DFT results

According to DFT (r2SCAN), Hf₂ZrGeS₈ (Cmmm) has a volume of the unit cell (Z = 2) of 527.7 Å³ and a volume per atom of 21.99 Å³.

At the PET-OMAD-S (machine-learned potential) level, HAlS2 (R3m) shows a cell volume (hexagonal axes) of 194.0 Å³ and a number of atoms in the cell of 12.

According to SevenNet-l3i5 (machine-learned potential), Mg₄HfZrFe₂Rh₈ (I4/mmm) has a unit cell volume of 495.2 Å³ and a number of formula units Z of 2.

According to vdW-DF-cx, CdI2-type GeI₂ (P-3m1) has a conventional cell volume (Z = 1) of 104.5 Å³.

According to PET-MAD-S 1.6 (machine-learned potential), AuAgSn4 (P4/mmm) has a volume of the unit cell of 153.4 Å³, a number of formula units Z of 1 and a volume per atom of 25.56 Å³.

At the DFT-PBEsol level, Li4MgZn3As4 (P-43m) shows a unit cell volume (12 atoms) of 211.0 Å³.

At the PBE+D3(BJ) level, LaAgOS (P3m1) shows a cell volume V (Z = 1) of 88.09 Å³.

At the PET-MAD-S 1.6+D3(BJ) (machine-learned potential) level, Ga₂Al₃As₅ (I-4m2) shows a volume of the unit cell of 450.8 Å³ and a number of formula units Z of 2.

According to OFR2, AgGaSSe (I2₁2₁2₁) has a cell volume V (16 atoms) of 360.9 Å³.

According to rVV10, VSTe (P-6m2) has a unit cell volume (Z = 2) of 129.5 Å³.

According to DFT (r2SCAN), Sc₆GeSb₂Se₃ (C2/m) has a volume of the unit cell (24 atoms) of 535.0 Å³.

At the rVV10 level, GaAlSeS (P3m1) shows a unit cell volume of 95.68 Å³ and a number of atoms in the cell of 4.

According to DFT-PBE, Pr4RuFe3Si4 (P-4m2) has a cell volume V (Z = 1) of 238.9 Å³ and a volume per atom of 19.91 Å³.

At the HSE06+D3 level, InGaO₃ (Cmc2₁) shows a volume of the conventional unit cell (20 atoms) of 254.4 Å³.

According to DFT (r2SCAN), CaB2O4 (C2) has a unit cell volume of 251.4 Å³ and a number of atoms in the cell of 28.

At the DFT (r2SCAN) level, Ta5Ge2As (I4/mcm) shows a unit cell volume of 526.4 Å³ and a number of formula units Z of 4.